First-principles data

Q: What does r2SCAN+U and HSE06 give for tetragonal VO₂ (I4/m, #87)?
A: The static dielectric constant κ is 32.1.
In the lab, VO2 (monoclinic, P21/c) shows a static permittivity of 30 (low-temperature insulating phase, approximate).

Task: estimate the r2SCAN and HSE06 result for tetragonal MnZn₂MgS₄ (I4̄2m, #121).
Answer: static dielectric constant κ 7.6

Task: estimate the PBEsol result for rhombohedral OsThH₆ (R3̄m, #166).
Answer: static dielectric constant κ 42.4

Task: estimate the BLYP result for cubic SrCl₂.
Answer: static dielectric constant κ 9.1
Experimentally, SrCl2 (Fm-3m) has a static permittivity of 9.2 (fluorite, 298 K).

Q: What does r2SCAN+U and HSE06 give for Mn2O(BO3) (P21/c)?
A: The static dielectric constant κ is 10.8.

Q: What does PBEsol give for orthorhombic AlGa₃PAs₃ (Pmm2, #25) (uniaxial strain ∥ [010]: +0.75%) (remark: doubtful)?
A: The static dielectric constant κ is 14.0.

Task: estimate the r2SCAN result for cubic SnZrBa₂O₆ (Fm3̄m, #225) (under 1.5 GPa).
Answer: static dielectric constant κ 23.4

Q: What does r2SCAN+rVV10 give for orthorhombic Rb₂S₃ (Cmc2₁, #36)?
A: The static dielectric constant κ is 6.3.

Q: What does PBEsol give for NaInS2 (P-3m1)?
A: The static dielectric constant κ is 14.0.

Task: estimate the PBEsol+D4 result for trigonal Rb₆OTe₂ (P3̄m1, #164).
Answer: static dielectric constant κ 9.5

Task: estimate the r2SCAN result for orthorhombic Rb₄Br₂IClF₄ (Amm2, #38).
Answer: static dielectric constant κ 7.6

Q: What does PBEsol give for rhombohedral SrB₂PtO₆ (R3̄, #148) (under 6 GPa)?
A: The static dielectric constant κ is 8.4.

Task: estimate the r2SCAN and r2SCAN+rVV10 result for tetragonal AlInMgSe₄ (I4̄, #82).
Answer: static dielectric constant κ 8.2

Task: estimate the PBEsol result for LaLu3S8 (P1).
Answer: static dielectric constant κ 12.9

Task: estimate the r2SCAN result for MgLu₂S₄ thiospinel.
Answer: static dielectric constant κ 11.6

Q: What does r2SCAN+U and HSE06 give for orthorhombic TiNiZnO₄ (Imma, #74)?
A: The static dielectric constant κ is 39.1.

Task: estimate the r2SCAN+U and HSE06 result for orthorhombic VCrO₄.
Answer: static dielectric constant κ 8.9

Q: What does r2SCAN+D4 give for Rh2O3(II)-type In₂O₃?
A: The static dielectric constant κ is 13.4.

Q: What does PBEsol give for orthorhombic AlGa₅P₆ (Pmm2, #25)?
A: The static dielectric constant κ is 12.3.

Task: estimate the r2SCAN result for rhombohedral SnBaF₆ (R3̄m, #166) (uniaxial strain ∥ [112̄0]: +2%).
Answer: static dielectric constant κ 8.8

Task: estimate the PBEsol result for tetragonal HgLiFrTe₂ (I4̄m2, #119) (remark: doubtful).
Answer: static dielectric constant κ 14.6

Q: What does GAM give for rhombohedral AlGa₅P₂As₄ (R3, #146) (remark: doubtful)?
A: The static dielectric constant κ is 13.6.

Q: What does r2SCAN+rVV10 and HSE06 give for orthorhombic C₆H₄Cl₂N₂NiS (Pmma, #51)?
A: The static dielectric constant κ is 4.2.

Task: estimate the r2SCAN+rVV10 and HSE06 result for tetragonal RuCu₂O₅ (P4mm, #99).
Answer: static dielectric constant κ 4.6